DFT results

crystal  symmetry  functional  result
ScAgZnSn  Pmmm  hybrid DFT (HSE06)  unit cell volume 77.98 Å³; number of atoms in the cell 4; volume per atom 19.50 Å³
Cr₃B₂  P4/mbm  DFT (r2SCAN)  unit cell volume 88.90 Å³; number of formula units Z 2
Ti₃ZrS₈  R3̄m  rev-vdW-DF2  unit cell volume (hexagonal axes) 735.5 Å³; number of formula units Z 3; volume per atom 20.43 Å³
NbMoSe4  P-6m2  GFN1-xTB (tight binding)  unit cell volume 112.7 Å³; number of atoms in the cell 6
YRhBi  P-62m  DFT (r2SCAN)  unit cell volume 200.2 Å³; number of atoms in the cell 9
Ga₄P₃N  Cm  DFT (PBEsol)  unit cell volume 283.2 Å³; number of formula units Z 2
ScGa₂In₃N₆  C2/m  DFT (r2SCAN)  unit cell volume 274.1 Å³; number of atoms in the cell 24
WAlO4  C2/m  SOGGA  unit cell volume (Z = 4) 237.6 Å³
Cu₂TlAlSe₄  I4̄  HSEsol  unit cell volume (16 atoms) 367.1 Å³; volume per atom 22.95 Å³
Mg₂Zn₃O₅  C2/m  DFT (PBE)  unit cell volume 199.2 Å³; number of formula units Z 2; volume per atom 9.962 Å³
SiCl2F2  Fdd2  r²SCAN+rVV10  unit cell volume 890.0 Å³; number of atoms in the cell 40; volume per atom 22.25 Å³
ZrPt₃Al₂  P6₃/mmc  DFT (r2SCAN)  unit cell volume 193.8 Å³; number of atoms in the cell 12